C on O's site in β-Ga2O3 (C2/m) (site 4i at 0.5 0 0.76) was studied in r2SCAN with HSE06 band edges (remark: further charges may be stable), where its transition level above valence band (+4/+3) equals 1.48 eV, its transition level below conduction band (+4/+3) equals 2.70 eV, its transition level above valence band (+3/+2) equals 1.74 eV, its transition level below conduction band (+3/+2) equals 2.44 eV, its transition level above valence band (+2/+1) equals 1.82 eV and its transition level below conduction band (+2/+1) equals 2.36 eV.

Within r²SCAN, orthorhombic CuLa<sub>2</sub>Ge<sub>6</sub> (Amm2, #38) is found to have a volume of 21.5 Å³ per atom.